Simulation summary

B-type scandium sesquioxide, Zn_Sc defect, Wyckoff position 4i (0.47, 0, 0.18), at the chemical potential limit that most favours the defect | r2SCAN with HSE06 band edges | energy of formation for net charge 0 with the electron chemical potential at the VBM 1.72 eV | energy of formation for net charge -1 with the electron chemical potential at the VBM 2.73 eV
Cu₁₄PdGe (No. 38) | r²SCAN | plasma energy ħω_p 5.60 eV | rms Fermi velocity ⟨v_F²⟩^(1/2) 6.69 ×10⁵ m/s | λ × ρ_0 11.2 ×10⁻¹⁶ Ω m² | minimum plasma energy ħω_p 5.58 eV | plasma frequency along the direction where it is highest 5.64 eV | ρλ product along the best axis 11.0 ×10⁻¹⁶ Ω m²
Ra2ScSbO6 (Fm-3m), Se substituting for O, 16.7% Se | HSE06 | theoretical largest E_g near the Fermi energy 2.172 eV | theoretical ε(lowest unoccupied) − ε(highest occupied) 2.172 eV
CaC₂O₂N₂ (calcium cyanate) (No. 161) | r²SCAN (remark: signs depend on the cell's orientation) | second-harmonic generation coefficient d22 -3.49 pm/V | second-harmonic generation coefficient d31 0.26 pm/V | second-harmonic generation coefficient d33 0.23 pm/V
glassy LaYOxNy (La:Y = 56:44, O:N = 74:26) | r2SCAN+rVV10 (remark: a learned potential made the glass) | gravimetric density 5.672 g/cm³ | Young modulus 80.144 GPa | mean cation coordination number 5.611 | bond length (mean) 2.389 Å | formation energy per atom -3.052 eV atom⁻¹
SnGeSSe₃ (No. 8), two-dimensional crystal, 2 layers thick | rVV10 | energy of cleavage 0.42 J m-2
Al₂Pd₂Ca₃ (No. 57) | r²SCAN | mean net atomic charge of Ca from Bader analysis 1.34 e | mean net atomic charge of Pd from Bader analysis -2.22 e | mean net atomic charge of Al from Bader analysis 0.21 e
VPt12Al3 (P4/mmm) | r²SCAN | V-3d N(E_F) per eV per V atom 0.87 | Pt-5d N(E_F) per eV per Pt atom 0.70 | Al-3p N(E_F) per eV per Al atom 0.067
(101)-oriented AlNaGe surface (No. 129), terminated by Na over Al | r²SCAN | half the trace of the surface stress tensor (tensile positive) 0.4 N/m
Na₃SiSe₄ (No. 14), Vac_Si defect, Wyck. 4e, frac. coords 0.11 0.22 0.03, defect's lowest-energy growth limit | r2SCAN+rVV10 with HSE06 band edges (remark: further charges may be stable) | midgap formation energy 0.87 eV
marcasite-type RuAs2 (Pnnm) | HSE06 + spin-orbit coupling | thermopower of the undoped material at 600 K assuming DOS-proportional scattering 281 μV/K | thermopower of the undoped material at 900 K assuming DOS-proportional scattering 21 μV/K
Ti2NbSb (P4/mmm) | PBEsol | room-temperature resistivity 25.7 uOhm cm